Computed values

When a F atom occupying a S lattice site in ottemannite Sn2S3 (#62) (site 4c at 0.28 0.25 0.71, in the growth that favours it most) is calculated with r2SCAN+rVV10 with HSE06 band edges, the defect formation energy E^f for a mid-gap Fermi level is 0.64 eV. We ran r2SCAN with HSE06 band edges on a C atom occupying an O lattice site in monoclinic YScO2(O2) (#8) (site 2a at 0.78 0 0.66, in equilibrium with the phases into which the crystal would decompose) and found that its defect formation energy E^f for a mid-gap Fermi level is 9.02 eV. We ran r2SCAN with HSE06 band edges on a Te atom occupying an I lattice site in tetragonal DyBi2O4I (#123) (in the growth that favours it most) and found that its defect formation energy E^f for a mid-gap Fermi level is 0.32 eV. When a N atom occupying a S lattice site in tetragonal SrGaAlS4 (#125) (in the growth that favours it most) is calculated with r2SCAN with HSE06 band edges (remark: further charges may be stable), the defect formation energy E^f for a mid-gap Fermi level is 2.94 eV.